DFT results

Crystal	Space group	Method	Remark	Result	lab value
Ge2Li2O5	#37	r2SCAN meta-GGA	-	energy above the ground-state hull 26 meV atom⁻¹; cohesive energy 4.79 eV atom⁻¹; crystallographic density D_x 3.52 g cm⁻³	-
Ag2HfO8P2	#147	r2SCAN meta-GGA	-	energy above the ground-state hull 51 meV atom⁻¹; cohesive energy 5.45 eV atom⁻¹; crystallographic density D_x 5.27 g cm⁻³; ΔE_f with SOC -2.251 eV atom⁻¹	-
IPdPr	#164	r2SCAN+rVV10	4f levels left out	energy above the ground-state hull 19 meV atom⁻¹; crystallographic density D_x 6.54 g cm⁻³; ΔE_f with SOC -1.160 eV atom⁻¹	-
Au4Sn4Zr3	#121	r2SCAN meta-GGA	-	energy above the ground-state hull 0.0 meV atom⁻¹; cohesive energy 4.50 eV atom⁻¹; crystallographic density D_x 9.54 g cm⁻³; ΔE_f with SOC -0.549 eV atom⁻¹	-
La5MgO16Re3	#2	r2SCAN meta-GGA	-	energy above the ground-state hull 9 meV atom⁻¹; cohesive energy 6.50 eV atom⁻¹; crystallographic density D_x 7.91 g cm⁻³; ΔE_f with SOC -2.919 eV atom⁻¹	-
K2PaS4Sr	#10	r2SCAN+rVV10	-	energy above the ground-state hull 9 meV atom⁻¹; cohesive energy 4.84 eV atom⁻¹; crystallographic density D_x 3.91 g cm⁻³; ΔE_f with SOC -1.964 eV atom⁻¹	-
YScBrCl2	C2/m	r2SCAN+rVV10	-	energy above the ground-state hull 20 meV atom⁻¹; cohesive energy 4.53 eV atom⁻¹; crystallographic density D_x 3.52 g cm⁻³	-
Cs2MgSe4Zn2	#12	r2SCAN+rVV10	-	energy above the ground-state hull 29 meV atom⁻¹; cohesive energy 3.17 eV atom⁻¹; crystallographic density D_x 4.93 g cm⁻³	-
Ag2CuF4	#65	r2SCAN meta-GGA	-	energy above the ground-state hull 60 meV atom⁻¹; cohesive energy 3.28 eV atom⁻¹; crystallographic density D_x 5.25 g cm⁻³	-
CuB2C8N8	C2/m	r2SCAN+rVV10	-	energy above the ground-state hull 633 meV atom⁻¹; cohesive energy 5.82 eV atom⁻¹; crystallographic density D_x 1.74 g cm⁻³	-
Br6HgRbTa	#163	r2SCAN+rVV10	-	energy above the ground-state hull 107 meV atom⁻¹; cohesive energy 3.17 eV atom⁻¹; crystallographic density D_x 4.69 g cm⁻³; ΔE_f with SOC -1.067 eV atom⁻¹	-
Y8C5	C2/m	r2SCAN meta-GGA	-	energy above the ground-state hull 56 meV atom⁻¹; cohesive energy 5.84 eV atom⁻¹; crystallographic density D_x 4.71 g cm⁻³	-
Br8InNa6	#225	r2SCAN+rVV10	-	energy above the ground-state hull 40 meV atom⁻¹; cohesive energy 3.00 eV atom⁻¹; crystallographic density D_x 3.61 g cm⁻³	-
InLi2NpO6	#146	r2SCAN meta-GGA	-	energy above the ground-state hull 77 meV atom⁻¹; cohesive energy 5.03 eV atom⁻¹; crystallographic density D_x 6.61 g cm⁻³; ΔE_f with SOC -2.374 eV atom⁻¹	-
BaAg6F12	R-3m	r2SCAN meta-GGA	-	energy above the ground-state hull 16 meV atom⁻¹; cohesive energy 3.30 eV atom⁻¹; crystallographic density D_x 6.07 g cm⁻³	-
Br10La6Mn	#2	r2SCAN+rVV10	-	energy above the ground-state hull 41 meV atom⁻¹; cohesive energy 4.37 eV atom⁻¹; crystallographic density D_x 5.01 g cm⁻³	-
BiLi3O6Zn2	#12	r2SCAN meta-GGA	-	energy above the ground-state hull 18 meV atom⁻¹; cohesive energy 3.89 eV atom⁻¹; crystallographic density D_x 6.29 g cm⁻³; ΔE_f with SOC -1.606 eV atom⁻¹	-
CsF6NpRb2	#12	r2SCAN meta-GGA	-	energy above the ground-state hull 64 meV atom⁻¹; cohesive energy 4.55 eV atom⁻¹; crystallographic density D_x 4.53 g cm⁻³; ΔE_f with SOC -3.340 eV atom⁻¹	-
AsBaO6Sb	#149	r2SCAN meta-GGA	-	energy above the ground-state hull 17 meV atom⁻¹; cohesive energy 4.70 eV atom⁻¹; crystallographic density D_x 5.40 g cm⁻³; ΔE_f with SOC -1.973 eV atom⁻¹	-
C16H28Cl2N4PdS2	P-1	r2SCAN+rVV10	-	energy above the ground-state hull 186 meV atom⁻¹; cohesive energy 4.32 eV atom⁻¹; crystallographic density D_x 1.65 g cm⁻³	-
Y2CoF8	C2/m	r2SCAN+U	-	energy above the ground-state hull 52 meV atom⁻¹; crystallographic density D_x 4.45 g cm⁻³	-
Ga2SeS2	Imm2	r2SCAN meta-GGA	-	energy above the ground-state hull 15 meV atom⁻¹; cohesive energy 3.59 eV atom⁻¹; crystallographic density D_x 4.09 g cm⁻³	-
AuLaMgP2	#156	r2SCAN meta-GGA	-	energy above the ground-state hull 0.0 meV atom⁻¹; cohesive energy 4.24 eV atom⁻¹; crystallographic density D_x 6.44 g cm⁻³; ΔE_f with SOC -1.074 eV atom⁻¹	-
ClCsFe3K2O14P4	#2	r2SCAN+U	-	energy above the ground-state hull 0.0 meV atom⁻¹; crystallographic density D_x 3.38 g cm⁻³	-
La3Te6Y	#58	r2SCAN+rVV10	-	energy above the ground-state hull 0.0 meV atom⁻¹; cohesive energy 5.04 eV atom⁻¹; crystallographic density D_x 6.28 g cm⁻³; ΔE_f with SOC -1.830 eV atom⁻¹	-
Bi2NbO6Tl	#146	r2SCAN meta-GGA	-	energy above the ground-state hull 77 meV atom⁻¹; cohesive energy 4.75 eV atom⁻¹; crystallographic density D_x 7.75 g cm⁻³; ΔE_f with SOC -1.632 eV atom⁻¹	-
Zn3(AsO4)2·8H2O	#12	r2SCAN+rVV10	-	energy above the ground-state hull 0.0 meV atom⁻¹; cohesive energy 3.81 eV atom⁻¹; crystallographic density D_x 3.39 g cm⁻³	density = 3.33 g/cm³ (köttigite, measured specific gravity)
TlLaGeS4	P21/m	r2SCAN+rVV10	-	energy above the ground-state hull 0.0 meV atom⁻¹; cohesive energy 4.52 eV atom⁻¹; crystallographic density D_x 5.01 g cm⁻³; ΔE_f with SOC -1.216 eV atom⁻¹	-
C3H6NO5PZn	#14	r2SCAN+rVV10	-	energy above the ground-state hull 133 meV atom⁻¹; cohesive energy 4.61 eV atom⁻¹; crystallographic density D_x 2.35 g cm⁻³	-
ScAlTe3	Ama2	r2SCAN+rVV10	-	energy above the ground-state hull 18 meV atom⁻¹; cohesive energy 4.06 eV atom⁻¹; crystallographic density D_x 4.52 g cm⁻³; ΔE_f with SOC -0.956 eV atom⁻¹	-
As2SrTh	#166	r2SCAN+rVV10	-	energy above the ground-state hull 0.0 meV atom⁻¹; cohesive energy 5.22 eV atom⁻¹; crystallographic density D_x 6.65 g cm⁻³; ΔE_f with SOC -1.614 eV atom⁻¹	-
Cl8PbRb6	#148	r2SCAN+rVV10	-	energy above the ground-state hull 27 meV atom⁻¹; cohesive energy 3.34 eV atom⁻¹; crystallographic density D_x 3.33 g cm⁻³; ΔE_f with SOC -2.085 eV atom⁻¹	-